Simulation summary

Crystal; Space group; System; Functional; Remark; Result
amorphous Ti69N31; -; -; r2SCAN meta-GGA; "a learned potential made the glass; some cells are partly ordered; this method failed its lab check"; "thermal conductivity κ at 100 K 1.61 W/(m·K); thermal conductivity κ at 150 K 2.31 W/(m·K); thermal conductivity κ at 200 K 2.94 W/(m·K); thermal conductivity κ at 250 K 3.54 W/(m·K); thermal conductivity κ at 400 K 5.28 W/(m·K); thermal conductivity κ at 500 K 6.44 W/(m·K)"
monoclinic Br8 Mn1 Pb2 Sr1; #10; -; r²SCAN+U+rVV10; -; "hole effective mass at 14° from [101] 0.56 m0; hole effective mass at 17° from [10−1] 1.7 m0; hole effective mass along the b axis 6.1 m0"
tetragonal Cu6 Ge2 Sr1; #123; -; r2SCAN meta-GGA; -; "ε′(633 nm) -9.0; imaginary part of the dielectric constant at a wavelength of 633 nm 17"
Ba2Cu6As5; I4/mmm; -; r2SCAN meta-GGA; -; "barium 5d density of states at the Fermi energy per eV per barium atom 0.25; copper 3d density of states at the Fermi energy per eV per copper atom 0.23; arsenic 4s density of states at the Fermi energy per eV per arsenic atom 0.019; arsenic 4p density of states at the Fermi energy per eV per arsenic atom 0.65"
PbHgSe; Cmme; -; DFT-LDA; -; bulk modulus B0 46 GPa
cubic Pb7 Sn1 Te8; #225; -; r²SCAN+rVV10 and r²SCAN; -; mean ε∞ 25.48
Zr4CN3; P-3m1; -; r2SCAN meta-GGA; -; "shear modulus 149 GPa; elastic modulus 371 GPa"
HfRu(100)/tungsten trioxide (001) interface; -; -; r²SCAN+rVV10; this method failed a lab check: work of separation; ideal work of separation (W_sep) 2.66 J/m²
tetragonal Al2 Mg1 P4 Si1; #121; -; G0W0 from r²SCAN, before the exciton; -; calculated G₀W₀ quasiparticle gap (excitonic effects neglected) 2.51 eV
Sr2PtZn3Al4; P-4m2; -; r2SCAN meta-GGA; -; bulk modulus B0 66 GPa
triclinic C26H20B2Br2N4O4; #2; -; r²SCAN+rVV10 shifted to the HSE06 gap; -; "refractive index at 589 nm in a direction 40° from the b axis 1.60; principal refractive index at 589 nm (axis inclined 44° to c) 2.17; n(589 nm) at 48° from the a axis 2.69"
triclinic C14H18Br2HgN2; #2; -; r²SCAN+rVV10; -; "occupation n_2p per N atom 3.4; N 2p-band center vs. VBM (occupied states) -3.48 eV; occupation n_1s per H atom 0.7; H 1s-band center vs. VBM (occupied states) -4.67 eV; occupation n_5d per Hg atom 9.9; Hg 5d-band center vs. VBM (occupied states) -5.07 eV"
antiperovskite Mn3PtN; -; fixed Mn3CuN cell; GGA-PBEsol; without LO-TO splitting; highest phonon wavenumber at q = 0 (without LO–TO splitting) 629 cm⁻¹
Mn2Al9; P21/c; -; r2SCAN meta-GGA; -; magnetic moment per atom 0.00 μ_B/atom
Ta4NbMo; C2/m; -; r2SCAN meta-GGA; -; "unscreened Drude plasma energy 6.95 eV; lowest bare plasma energy over all polarisations 5.54 eV; lowest bulk plasmon energy 14.17 eV; plasmonic figure of merit −ε′/ε″ at 633 nm 0.06; fraction of incident sunlight absorbed by an opaque specimen 34 %; visible transmittance T_vis at a film thickness of 10 nm 27 %"
monoclinic lanthanum dititanate; -; interstitial H; HSE06 hybrid DFT; -; "(+1/0) CTL above the VBM 4.04 eV; (+1/0) CTL below the CBM 0.52 eV; (0/-1) CTL above the VBM 4.11 eV; (0/-1) CTL below the CBM 0.46 eV"